Crystal & Space group & experiment & Theory & Remark & Bulk over shear modulus & Longitudinal sound speed [km/s] & Transverse sound speed [km/s] & Mean sound speed [km/s] & Debye temperature [K] & Minimum lattice thermal conductivity [W/(m K)] \\
\hline
Ni15PtAl4 & P4/mmm & - & r2SCAN & metallic, and in good metals electrons carry most of the heat & 2.08 & 6.18 & 3.34 & 3.73 & 497 & 1.4 \\
LaCrOS2 & Pnma & - & r2SCAN & - & 1.86 & 5.74 & 3.21 & 3.58 & 409 & 1.0 \\
strontium selenite (SrSeO$_3$) & P2$_1$/m, no. 11 & - & r2SCAN & - & 1.96 & 4.57 & 2.52 & 2.81 & 337 & 0.87 \\
Sc$_6$InS$_3$ & P2$_1$/m, no. 11 & - & r2SCAN & metallic, and in good metals electrons carry most of the heat & 2.24 & 5.61 & 2.97 & 3.32 & 360 & 0.85 \\
Be$_3$(AsO$_4$)$_2$·2H$_2$O & C2/c, no. 15 & - & r2SCAN & - & 1.39 & 5.50 & 3.33 & 3.68 & 511 & 1.5 \\
La3NiPt2Zn3 & P-62m & - & r2SCAN & metallic, and in good metals electrons carry most of the heat & 3.29 & 3.57 & 1.66 & 1.87 & 201 & 0.50 \\
nitrogen (N) & R-3c, no. 167 & N2 (solid, Pa-3): Debye temperature = 68 K (calorimetric, from heat capacity at 10-20 K, low-temperature modification) & r2SCAN+rVV10 & - & 2.39 & 2.08 & 1.08 & 1.21 & 132 & 0.32 \\
TbRh2Si2 & I4/mmm & - & r2SCAN & metallic, and in good metals electrons carry most of the heat & 1.71 & 5.87 & 3.36 & 3.74 & 439 & 1.1 \\
BaSr3Ca8 & Cm & - & r2SCAN & metallic, and in good metals electrons carry most of the heat & 2.06 & 3.42 & 1.86 & 2.07 & 170 & 0.30 \\
In$_4$SbTe$_3$ & I4/mmm, no. 139 & - & r2SCAN+rVV10 & metallic, and in good metals electrons carry most of the heat & 2.26 & 3.49 & 1.84 & 2.06 & 199 & 0.42 \\
Er$_6$Mn$_{23}$ & Fm-3m, no. 225 & - & r2SCAN & metallic, and in good metals electrons carry most of the heat & 1.11 & 4.54 & 2.90 & 3.19 & 367 & 0.86 \\
MgZr$_2$O$_5$ & Cmcm, no. 63 & - & r2SCAN & - & 2.44 & 7.34 & 3.78 & 4.23 & 529 & 1.5 \\
Ca$_4$Ti$_4$O$_{11}$ & P1, no. 1 & - & r2SCAN+U & - & 1.90 & 8.27 & 4.60 & 5.12 & 667 & 1.9 \\
Pd$_9$Au$_2$Zn & P4/mmm, no. 123 & - & r2SCAN & metallic, and in good metals electrons carry most of the heat & 4.01 & 4.25 & 1.84 & 2.08 & 250 & 0.72 \\
CoIr8 & I4/mmm & - & r2SCAN & metallic, and in good metals electrons carry most of the heat & 1.64 & 5.47 & 3.18 & 3.52 & 436 & 1.1 \\
Sc$_6$P$_3$Se$_2$S & C2/m, no. 12 & - & r2SCAN & metallic, and in good metals electrons carry most of the heat & 1.44 & 6.81 & 4.09 & 4.52 & 503 & 1.2 \\